Computed values

Calculations on B2 RuSi with PBE yield a unit cell volume of 25.33 Å³ and a number of atoms in the cell of 2.

Calculations on tetragonal TeS2 [P41212, tetragonal] with PBEsol yield a unit-cell volume of 301.0 Å³ and a number of atoms in the cell of 12.

With r2SCAN, we obtain for monoclinic Ge3F8 [C2/m, monoclinic] a cell volume V of 314.8 Å³ and a number of formula units Z of 2.

Calculations on orthorhombic ordered GaSb0.5As1.5 [Imm2, orthorhombic] with PET-MAD-S 1.6 (machine-learned potential) yield a unit cell volume (12 atoms) of 294.4 Å³.